SiO2 (space group C2221) (at 6 GPa) was studied in GGA-PBEsol, where its lowest optical phonon at the zone centre (negative if imaginary) equals 53.97 cm⁻¹, its heat capacity at constant pressure at 300 K equals 44.40 J/(mol K) and its entropy at 298.15 K equals 43.35 J/(mol K). Experiment gives SiO2 (amorphous) at ambient pressure a heat capacity of 43.8 J/(mol K) (273 to 373 K). Experiment gives SiO2 (phase not stated) at ambient pressure a standard entropy of 41.5 J/(mol K) (298 K).

Within r²SCAN, Mn2TiSi (space group Fm-3m) is found to have an energy above hull of 90 meV/atom, a cohesive energy of 4.36 eV/atom, a states at Fermi level of 0.64 per eV per atom, an unenhanced Sommerfeld coefficient of 6.00 mJ/(mol K²) and a density of 6.49 g/cm³.